First-principles data

tetragonal InPtTi2 (space group P4/mmm) by r2SCAN meta-GGA => real part ε1 of the complex permittivity for 633 nm light -0.01, imaginary part of the dielectric function at 633 nm 16
cubic Ag16NSr6 (space group Im-3m) by r2SCAN meta-GGA => real part ε1 of the complex permittivity for 633 nm light -11, imaginary part of the dielectric function at 633 nm 11
trigonal La2Se3Y (space group P-3m1) by r²SCAN+rVV10 => real part ε1 of the complex permittivity for 633 nm light -2.5, imaginary part of the dielectric function at 633 nm 2.7
Zr2AgZn (space group P4mm) by r2SCAN meta-GGA => real part ε1 of the complex permittivity for 633 nm light -1.2, imaginary part of the dielectric function at 633 nm 28
tetragonal InMg2Zn (space group P4/mmm) by r2SCAN meta-GGA => real part ε1 of the complex permittivity for 633 nm light -20, imaginary part of the dielectric function at 633 nm 31
tetragonal Cu9Ni2Pd (space group P4/mmm) by r2SCAN meta-GGA => real part ε1 of the complex permittivity for 633 nm light -9.1, imaginary part of the dielectric function at 633 nm 18
tetragonal Au4Ge3La2Mg (space group P-4m2) by r2SCAN meta-GGA => real part ε1 of the complex permittivity for 633 nm light 1.3, imaginary part of the dielectric function at 633 nm 19
tetragonal CuRh4Zn5 (space group P4/mmm) by r2SCAN meta-GGA => real part ε1 of the complex permittivity for 633 nm light -3.4, imaginary part of the dielectric function at 633 nm 17
tetragonal GePt5Zn (space group P4/mmm) by r2SCAN meta-GGA => real part ε1 of the complex permittivity for 633 nm light -3.4, imaginary part of the dielectric function at 633 nm 24
trigonal Ag2Ge2ScY (space group P3m1) by r2SCAN meta-GGA => real part ε1 of the complex permittivity for 633 nm light 11, imaginary part of the dielectric function at 633 nm 33
tetragonal MnNbZr (space group I4mm) by r2SCAN meta-GGA => real part ε1 of the complex permittivity for 633 nm light -6.1, imaginary part of the dielectric function at 633 nm 26
SrPt2In7 (space group I4/mmm) by r2SCAN meta-GGA => real part ε1 of the complex permittivity for 633 nm light -9.3, imaginary part of the dielectric function at 633 nm 20
orthorhombic NiPdRhS4 (space group Imma) by r2SCAN meta-GGA => real part ε1 of the complex permittivity for 633 nm light 4.5, imaginary part of the dielectric function at 633 nm 16
tetragonal Ag3Cl10K4 (space group I4/mmm) by r²SCAN+rVV10 => real part ε1 of the complex permittivity for 633 nm light -0.36, imaginary part of the dielectric function at 633 nm 0.98
tetragonal Co2Ga3Pd (space group P4/mmm) by r2SCAN meta-GGA => real part ε1 of the complex permittivity for 633 nm light 2.0, imaginary part of the dielectric function at 633 nm 12
monoclinic Ag2Cu3Ga8 (space group P2/m) by r2SCAN meta-GGA => real part ε1 of the complex permittivity for 633 nm light -23, imaginary part of the dielectric function at 633 nm 30
TiPd4Pt (space group Cmmm) by r2SCAN meta-GGA => real part ε1 of the complex permittivity for 633 nm light -6.4, imaginary part of the dielectric function at 633 nm 41
tetragonal InRh4Y3 (space group P4/mmm) by r2SCAN meta-GGA => real part ε1 of the complex permittivity for 633 nm light -3.1, imaginary part of the dielectric function at 633 nm 14
LiPd2Al4 (space group R-3m) by r2SCAN meta-GGA => real part ε1 of the complex permittivity for 633 nm light -9.0, imaginary part of the dielectric function at 633 nm 2.6
orthorhombic Ba2BiSn2 (space group Cmmm) by r²SCAN+rVV10 => real part ε1 of the complex permittivity for 633 nm light 5.7, imaginary part of the dielectric function at 633 nm 17
hexagonal AuC2SbTi4 (space group P-6m2) by r2SCAN meta-GGA => real part ε1 of the complex permittivity for 633 nm light -6.9, imaginary part of the dielectric function at 633 nm 19
Ba4Se3Cl (space group I4/mmm) by r²SCAN+rVV10 => real part ε1 of the complex permittivity for 633 nm light 2.4, imaginary part of the dielectric function at 633 nm 0.14
tetragonal Au2Ga2Sr (space group P4/nmm) by r2SCAN meta-GGA => real part ε1 of the complex permittivity for 633 nm light -14, imaginary part of the dielectric function at 633 nm 20
Ta12W (space group R-3m) by r2SCAN meta-GGA => real part ε1 of the complex permittivity for 633 nm light 0.64, imaginary part of the dielectric function at 633 nm 35